crystal	symmetry	system	theory	remark	result
rhombohedral Bi3SnAu3	R-3	-	r²SCAN+rVV10	-	average volume per atom 26.1 Å^3/atom
Si2N2O	Cmc21	O on N's site next to a vacancy of N	HSE06 hybrid DFT	O_N–v_N(+4) can rearrange into a lower defect; O_N–v_N(+4) may not be converged; at or just beyond a band edge in HSE06	(4+/2+) charge transition level above the VBM -0.20 eV; (4+/2+) charge transition level below the CBM 6.80 eV
rhombohedral Ba3NaSbO6	R-3c	-	r2SCAN meta-GGA	-	shear modulus 44 GPa; Young modulus 113 GPa
orthorhombic PdRb2I2Br2	Pmm2	-	r²SCAN + spin-orbit coupling	-	r2SCAN+SOC band gap 1.10 eV
monoclinic KSb2	C2/m	CB electrons	HSE06 + spin-orbit coupling	-	thermoelectric power at 300 K and a carrier density of 1e+18 cm⁻³ -335 uV/K; thermoelectric power at 300 K and a carrier density of 1e+19 cm⁻³ -155 uV/K; thermoelectric power at 300 K and a carrier density of 1e+20 cm⁻³ -69 uV/K; thermoelectric power at 300 K and a carrier density of 1e+21 cm⁻³ -27 uV/K
Sc4Ir2Ag	R-3m	-	r2SCAN meta-GGA	-	electronic DOS at the Fermi energy 0.59 per eV per atom
Sb(0001) [R-3m] on a Ge2Sb2Te5(0001) [P-3m1] substrate	-	-	r²SCAN+rVV10	-	smallest cross-interface atomic separation 3.57 Å; interfacial dipole -0.14 eV
Y2Pt6Al	C2/m	+1.5% biaxial strain in the (001) plane	GGA-PBEsol	-	average volume per atom 17.9 Å^3/atom
triclinic TaI2Cl3	P-1	-	r²SCAN+rVV10	-	heat of formation -1.19 eV per atom
spinel V2CuS4	-	double counting: fixed, bands: r2scan, kelvin: 600	r²SCAN+DMFT at 600 K with a fixed double counting	-	share of the density of states projected onto magnetic ions at the poorer gap edge in dynamical mean-field theory (0 if there is no gap or a wide band sets it) 0.00 %
C20H14I2N4O2	P-1	-	r²SCAN+rVV10	-	2p orbital population per C atom (occupied states) 2.7; C 2p-band center vs. VBM (occupied states) -5.39 eV; 1s orbital population per H atom (occupied states) 0.7; H 1s-band center vs. VBM (occupied states) -6.75 eV; 2p orbital population per O atom (occupied states) 4.7; O 2p-band center vs. VBM (occupied states) -4.17 eV
cubic GaCoOsTi	F-43m	-	HSEsol	-	lowest optical phonon frequency at Γ (imaginary shown as negative) 224.1 cm⁻¹
monoclinic Pu2CaK3O6	C2/m	-	r²SCAN+U	-	nearest-neighbour Pu–O distance 2.32 Å; nearest-neighbour Ca–O distance 2.41 Å; nearest-neighbour K–O distance 2.76 Å
Cd3Hg2S4Te	Imm2	-	r2SCAN meta-GGA	-	average volume per atom 27.5 Å^3/atom
monoclinic La4PNSe2	P2/m	-	r²SCAN+rVV10	-	resistivity × MFP, worst axis 34.2 ×10⁻¹⁶ Ω m²
tetragonal CdTl2GeS4	I-42m	-	SCAN+rVV10	-	heat of formation -0.57 eV per atom